Formula & Space group & Functional & Result \\
\hline
Be3CdZn2S6 & P3m1 & PET-OMat-S (machine-learned potential) & cell volume 217.8 Å³; number of atoms in the cell 12 \\
tetragonal GeTe$_2$ & I4$_1$/acd, #142 & r2SCAN meta-GGA & cell volume (Z = 32) 3539 Å³ \\
NbV3O10 & Pm & r²SCAN+D3(BJ) & cell volume 176.7 Å³; number of formula units Z 1; volume per atom 12.62 Å³ \\
CsNa2Te2 & P21/m & r²SCAN+rVV10 & cell volume (Z = 2) 369.5 Å³ \\
tetragonal V$_2$Se & P4/nmm, #129 & r²SCAN+D3(BJ) & cell volume (6 atoms) 92.72 Å³ \\
tetragonal scheelite VBiO$_4$ & - & SCAN & cell volume 304.1 Å³; number of atoms in the cell 24 \\
Ni6GaBi & Pmm2 & DFT (PBE) & cell volume (8 atoms) 102.3 Å³ \\
triclinic FeCo$_3$La$_4$O$_{12}$ & P$\bar{1}$, #2 & r²SCAN+U & cell volume 232.0 Å³; number of atoms in the cell 20 \\
orthorhombic SnAg$_3$ & - & r²SCAN+rVV10 & cell volume 147.6 Å³; number of atoms in the cell 8; volume per atom 18.45 Å³ \\
cubic NbTi & Pm$\bar{3}$m, #221 & MACE-MPA-0 (machine-learned potential) & cell volume 35.20 Å³; number of formula units Z 1 \\
Be3As2 & Ia-3 & r2SCAN meta-GGA & cell volume (80 atoms) 1190 Å³ \\
CaPtAl2 & Cmcm & r2SCAN meta-GGA & cell volume 319.7 Å³; number of formula units Z 4 \\
monoclinic AcRbSiO$_4$ & P2$_1$/m, #11 & r2SCAN meta-GGA & cell volume (14 atoms) 258.4 Å³ \\
Ga2Al3P4As & Imm2 & r2SCAN meta-GGA & cell volume 417.7 Å³; number of formula units Z 2 \\
MnZn2As2 & P42/nmc & r2SCAN meta-GGA & cell volume (40 atoms) 807.6 Å³ \\
triclinic SnZn$_4$GeSi$_2$N$_8$ & P1, #1 & PET-MAD-S 1.6 (machine-learned potential) & cell volume 180.9 Å³; number of formula units Z 1 \\